Simulation summary

| formula | space group | theory | result |
|---|---|---|---|
| Ba2Rh2Pb | C2/c | r2SCAN meta-GGA | cell volume V 549.8 Å³; number of atoms in the cell 20 |
| GeIrPt | P$\bar{6}$2m | SevenNet-l3i5 (machine-learned potential) | cell volume V 138.9 Å³; number of formula units Z 3 |
| AlCaZn$_{3}$ | I4mm | r2SCAN meta-GGA | cell volume V 190.6 Å³; number of formula units Z 2 |
| AsCdP | R3m | PET-OMAD-S (machine-learned potential) | cell volume V (hexagonal axes, Z = 3) 180.8 Å³; volume per atom 20.09 Å³ |
| MnPd$_{2}$Sc | Fm$\bar{3}$m | r2SCAN meta-GGA | cell volume V 262.7 Å³; number of formula units Z 4 |
| ZrTe | P-6m2 | DFT-LDA | cell volume V 46.53 Å³; number of formula units Z 1 |
| PdRb$_{2}$Se$_{2}$ | Immm | PBE0 | cell volume V (Z = 2) 297.9 Å³ |
| alpha-lithium oxide | - | r2SCAN meta-GGA | cell volume V (12 atoms) 95.64 Å³; volume per atom 7.970 Å³ |
| beta-gallium telluride | - | DFT-LDA | cell volume V 234.0 Å³; number of formula units Z 4 |
| Ga$_{3}$O$_{6}$Y | R3 | DFT (PBE) | cell volume V (hexagonal axes) 332.3 Å³; number of formula units Z 3 |
| AlCTaTi | P$\bar{6}$m2 | DFT (PBEsol) | cell volume V 110.4 Å³; number of formula units Z 2; volume per atom 13.80 Å³ |
| CdNaP | P6$_{3}$/mmc | PET-OMat-S (machine-learned potential) | cell volume V 143.5 Å³; number of formula units Z 2; volume per atom 23.92 Å³ |